{"formula": "Sr2ZrO4", "sg": "Pbam", "case": "(101) surface, outermost layer O, subsurface O and Sr, from the bulk band edges", "xc": "HSE06", "surface ionization energy [eV]": 5.3}
{"formula": "Cu2ZnGeTeS3", "sg": "Cm", "case": "(010) surface, ending in ZnGeTeS over Cu, from the bulk band edges", "xc": "r²SCAN", "surface ionization energy [eV]": 5.4}
{"formula": "Ta2O5", "sg": "Pmmn", "case": "(110) surface, outermost layer O, subsurface TaO, from the bulk band edges", "xc": "r²SCAN", "surface ionization energy [eV]": 6.9}
{"formula": "MgCd3Te4", "sg": "P-43m", "case": "(100) surface, ending in half a plane of Cd over 2 Te, from the bulk band edges", "xc": "r²SCAN+rVV10", "surface ionization energy [eV]": 5.5}
{"formula": "TaSi2C3", "sg": "I-4m2", "case": "(100) surface, 6.3 Å film", "xc": "r²SCAN", "surface ionization energy [eV]": 4.2}
{"formula": "CoAsS", "sg": "Pca21", "case": "(100) surface, outermost layer AsS, subsurface 2 Co, from the bulk band edges", "xc": "HSE06", "surface ionization energy [eV]": 6.0}
{"formula": "Ca3Si2P4", "sg": "P21/c", "case": "(100) surface, outermost layer Ca (out of CaSi), subsurface a half-occupied layer of P, Si, 2 Ca, Si (out of CaSi) and P, from the bulk band edges", "xc": "r²SCAN", "surface ionization energy [eV]": 1.8}
{"formula": "RhSbS", "sg": "P213", "case": "(110) surface, outermost layer S, subsurface Rh, from the bulk band edges", "xc": "HSE06", "surface ionization energy [eV]": 5.4}